First-principles data

Crystal & Symmetry & Case & Theory & Result \\
\hline
ML WSSe (S side down)/Ni (100) & - & - & r²SCAN+rVV10 & unrelaxed work of adhesion 1.52 J/m2; interlayer spacing at the contact 2.01 Å; contact work function 5.05 eV; vacuum level (VL) shift due to the added sheet -1.06 eV \\
Li3PTeSe3 & Cm & +1.5% biaxial strain in the (100) plane, other dimensions held & r2SCAN meta-GGA & softest optical mode frequency at q = 0 (negative if unstable) 48.36 cm^-1; average ε$_{∞}$ 5.062; directionally averaged long-wavelength refractive index 2.250 \\